Task: estimate the PET-OMat-S (machine-learned potential) result for Na2CuCl3 (space group P-3m1, No. 164).
Answer: unit cell volume 123.3 Å³ and number of atoms in the cell 6

Q: What does r2SCAN meta-GGA give for La2Co2Rh3B4 (space group Fmmm, No. 69)?
A: The unit cell volume (Z = 4) is 584.3 Å³ and the volume per atom is 13.28 Å³.